Calculated properties

| formula | symmetry | case | theory | result |
|---|---|---|---|---|
| spodiosite-type Ca$_{2}$(AsO$_{4}$)Cl | - | - | DFT (r2SCAN) | elastic stiffness constant C$_{44}$ 37.9 GPa; elastic stiffness constant C$_{55}$ 28.7 GPa; elastic stiffness constant C$_{66}$ 41.5 GPa |
| Cu$_{2}$InScO$_{4}$ | #10 | - | DFT (PBEsol) | atomic volume 13 Å3/atom |
| B$_{4}$N$_{2}$PAs | #156 | +0.75% shear strain between [11-20] and [0001] | PET-MAD-S 1.6 (machine-learned potential) | lowest Γ-point phonon frequency excluding acoustic modes (imaginary reported as negative) 138.8 cm⁻¹ |
| HfCuZn$_{11}$ | #12 | - | DFT (r2SCAN) | elastic stiffness constant C$_{46}$ 0.8 GPa |
| W$_{2}$Ru$_{3}$Ag$_{3}$ | #38 | - | PBEsol+DMFT | maximum long-time d-shell magnetic moment in the paramagnetic phase 0.096 μB; max. d-shell μ$_{inst}$ 1.543 μB; quasiparticle mass enhancement 1.083 |
| As$_{2}$TeSe$_{6}$ | #12 | - | r2SCAN+D4 | E$_{exf}$ per unit area 20.2 meV/Å²; exfoliation energy without dispersion correction 7.41 meV/Å² |
| Pnma Ca2Sn(101) on Pna21 ZnSiN2(100) | - | - | r2SCAN+rVV10 with HSE06 band edges | valence band step from ZnSiN$_{2}$ to Ca$_{2}$Sn 2.44 eV; conduction band step from ZnSiN$_{2}$ to Ca$_{2}$Sn -2.06 eV |
| SrNp(PO$_{4}$)$_{2}$ | #64 | - | r2SCAN+U | first-neighbor distance r(P–O) 1.52 Å; first-neighbor distance r(Np–O) 2.21 Å; first-neighbor distance r(Sr–O) 2.61 Å |